Crystal  Symmetry  Method  Result
LaNdZr2O7  Imma  r2SCAN  Bader partial charge averaged over La sites 2.17 e; Bader partial charge averaged over Nd sites 2.24 e; Bader partial charge averaged over Zr sites 2.69 e; Bader partial charge averaged over O sites -1.40 e
Ba4SiAs4  P42/nmc  r2SCAN+rVV10  conduction-band effective mass parallel to the ab plane 0.48 m₀; electron effective mass along the c axis 0.74 m₀